Calculated properties

* CoRh5 in P4/mmm: PBEsol+DMFT largest lasting moment of a d shell in the paramagnet 0.896 μB, largest instantaneous moment of a d shell 1.726 μB, mass enhancement of the quasiparticles 1.625